{"formula": "hexagonal Cu₃MgNi₂", "sg": "P6/mmm", "xc": "DFT-r2SCAN", "unit-cell parameter a [Å]": 4.736, "lattice constant c [Å]": 4.014, "calculated density [g/cm3]": 7.078, "average distance from each atom to its closest neighbor [Å]": 2.449}
{"formula": "tetragonal Hf₂N₇NbTi₄", "sg": "I4mm", "xc": "DFT-HSE06", "near-Fermi-level density of states (DOS, window half-width ≈ 0.4 eV) [states/eV per atom]": 0.312}
{"formula": "trigonal Na₂ScTe₄Y", "sg": "P3̄m1", "xc": "r²SCAN+rVV10", "volume [A^3/atom]": 29.9}
{"formula": "MgTiPd4Zn2", "sg": "P4/mmm", "xc": "DFT-r2SCAN", "V_zz(Mg) [×10²¹ V/m²]": 0.23, "η of the EFG at Mg": 0.00, "Mg quadrupolar coupling magnitude [MHz]": 1.09, "highest nuclear quadrupole resonance frequency of magnesium [MHz]": 0.327, "V_zz(Ti) [×10²¹ V/m²]": 1.16, "η of the EFG at Ti": 0.00}
{"formula": "tetragonal Bi₂MgNi₂Zr", "sg": "I4̄2d", "xc": "DFT-HSE06", "theoretical minimum direct band gap [eV]": 0.34, "theoretical E_g^SOC [eV]": 0.31, "theoretical direct band gap with SOC [eV]": 0.32}
{"formula": "Cd2SeS", "sg": "P3m1", "case": "Nd on Cd's site, site 1a at 0 0 0", "xc": "DFT-HSE06", "remark": "4f levels left out", "transition level ε(+1/0) measured from the VBM [eV]": 1.71, "transition level ε(+1/0) measured down from the CBM [eV]": 0.02}
{"formula": "Al2AsSb", "sg": "P-4m2", "xc": "DFT (LDA)", "remark": "doubtful", "average ε_∞": 11.08, "zero-frequency electronic refractive index (directional average)": 3.328}
{"formula": "Sr2AgAs", "sg": "R-3m", "case": "on the lattice of Sr2AgP", "xc": "TPSSh", "theoretical E_g [eV]": 0.72}
{"formula": "RhSbAs", "sg": "P21/c", "case": "Te on As's site, in the growth that favours it most", "xc": "r²SCAN with HSE06 band edges", "remark": "further charges may be stable", "defect formation energy at the valence band maximum (q = +1) [eV]": 0.12, "defect formation energy at the valence band maximum (q = 0) [eV]": 0.70}
{"formula": "cubic GaAs (100)/tetragonal ZnGa₂Se₄ (100) stack", "xc": "r²SCAN+rVV10 with HSE06 band edges", "ΔE_v (GaAs relative to ZnGa₂Se₄) [eV]": 0.753, "ΔE_c (GaAs relative to ZnGa₂Se₄) [eV]": -0.369}
{"formula": "tetragonal As₄IrPd₃Sr₂", "sg": "P4̄m2", "xc": "DFT-r2SCAN", "average QTAIM charge of Sr [e]": 1.43, "average QTAIM charge of Ir [e]": -0.61, "average QTAIM charge of Pd [e]": -0.39, "average QTAIM charge of As [e]": -0.27}
{"formula": "trigonal C₂In₂TaTi₃", "sg": "P3m1", "xc": "HISS+SOC", "theoretical E_g [eV]": 0.00}
{"formula": "cubic CoIrTaZn", "sg": "F4̄3m", "xc": "r²SCAN with spin–orbit coupling", "m_orb(Co) for M ∥ b [Bohr magnetons]": 0.054, "cobalt orbital moment m_orb for S ∥ a [Bohr magnetons]": 0.048}
{"formula": "monoclinic FNaO₄PY", "sg": "C2/m", "case": "oxygen self-interstitial", "xc": "r²SCAN with HSE06 band edges", "remark": "further charges may be stable", "N_unpaired (q = +2)": 0.00, "N_unpaired (q = +1)": 1, "N_unpaired (q = 0)": 0.00, "N_unpaired (q = -2)": 0.00}
{"formula": "orthorhombic Cs₂NiO₄", "sg": "Pnma", "case": "temperature: 600, bands: hse06, carriers: holes, doping: 19", "xc": "r²SCAN's bands fitted to HSE06's (with spin-orbit coupling)", "E_g used (HSE06+SOC) [eV]": 2.54}
{"formula": "Sr2MgPd4Si3", "sg": "P-4m2", "xc": "DFT-r2SCAN", "NN Pd–Si separation [Å]": 2.46, "NN Mg–Pd separation [Å]": 2.59, "NN Sr–Pd separation [Å]": 3.29}